Simulation summary

r²SCAN gives La₅FeAg₂ in Pbam, #55 a magnetic moment of 0.0 μB/atom.

r²SCAN predicts that ZrTiNb₃ in Cmcm, #63 has a magnetic moment of 0.0 μB/atom.

r²SCAN predicts that HfTaMn₂ in P4/mmm, #123 has a magnetic moment of 0.1 μB/atom.

r²SCAN predicts that YScB₂O₆ in P-1, #2 has a magnetic moment of 0.0 μB/atom.

r²SCAN predicts that Ni₅Ge in C2/m, #12 has a magnetic moment of 0.3 μB/atom.

r2SCAN+U gives Sr3Fe2MoO9 in P-3m1 a magnetic moment of 0.0 μB/atom.

r²SCAN predicts that NiCu₃ in Cmmm, #65 has a magnetic moment of 0.1 μB/atom.

r²SCAN gives LiCuGe in P4/nmm, #129 a magnetic moment of 0.0 μB/atom.

r²SCAN gives K15In7Ir8O30 in P-1 a magnetic moment of 0.0 μB/atom.

r²SCAN predicts that LiCuZnGeS₄ in I-4, #82 has a magnetic moment of 0.0 μB/atom.

r2SCAN+U predicts that AgFe₂F₈ in C2/m, #12 has a magnetic moment of 0.0 μB/atom.

r²SCAN gives Mg₄Hg₂CdGa in I4/mcm, #140 a magnetic moment of 0.0 μB/atom.

r²SCAN predicts that KHf2Zr4As3Te6 in Amm2 has a magnetic moment of 0.0 μB/atom.

r²SCAN gives Sc₂GaN₃ in R3m, #160 a magnetic moment of 0.0 μB/atom.

r²SCAN predicts that Na₇Sr₈Mn₈TlH₄₈ in Imm2, #44 has a magnetic moment of 0.2 μB/atom.

GAM gives NaOsBr₆ in R-3m, #166 (pressurized to 1 GPa) a magnetic moment of 0.4 μB/atom.

r2SCAN-L predicts that Cu₄NiSi₂S₇ in C2, #5 (pressurized to 3 GPa) has a magnetic moment of 0.1 μB/atom.

r²SCAN gives Y2FeCo in Amm2 a magnetic moment of 0.0 μB/atom.

r2SCAN+U predicts that Mg₁₄ZnNiO₁₆ in Pmmm, #47 has a magnetic moment of 0.0 μB/atom.

MS2 gives Zn7InCrSn3ON11 in Pmn21 a magnetic moment of 0.0 μB/atom.

r2SCAN+U gives suzukiite (BaVSi₂O₇) a magnetic moment of 0.0 μB/atom.

r2SCAN+U predicts that ZnFeSnF₆ in C2, #5 has a magnetic moment of 0.4 μB/atom.

r²SCAN predicts that CuTi2S4 in R-3m has a magnetic moment of 0.1 μB/atom.

r²SCAN predicts that Fe13Pt3 in Amm2 has a magnetic moment of 2.4 μB/atom.

r2SCAN+U gives B-V2O5 in C2/c a magnetic moment of 0.0 μB/atom.

r2SCAN+rVV10 gives PuICl in P3m1, #156 a magnetic moment of 2.0 μB/atom.

r2SCAN+U predicts that GeV₃O₉ in Cc, #9 (remark: the magnetic order is undecided) has a magnetic moment of 0.1 μB/atom.

r²SCAN gives cubic dititanium carbide a magnetic moment of 0.0 μB/atom.

r2SCAN+U+rVV10 predicts that NaPbCrCl₆ in P-31c, #163 has a magnetic moment of 0.3 μB/atom.

r²SCAN predicts that Cs2LiCdF6 in Fm-3m has a magnetic moment of 0.1 μB/atom.

r²SCAN gives NiPd₃ in I4/mmm, #139 a magnetic moment of 0.5 μB/atom.

r2SCAN+rVV10 gives Hg3Cd8RuTe8Se4 in Cm (remark: the magnetic order is undecided) a magnetic moment of 0.2 μB/atom.